Cs2BaO4 (Ibam) by r²SCAN -> magnetic moment per formula unit 0.00 μB
Sr2IrNiO6 (I4/m) by GGA-PBE (remark: other calculations of this phase find no net moment) -> total spin moment per formula unit 4.90 μB
β-Li3PO4 by r²SCAN -> magnetic moment 0.00 μB/formula unit
Zr6CuBi6S19Cl5 (Pmn21) by r²SCAN+rVV10 -> net magnetic moment 0.00 μB per formula unit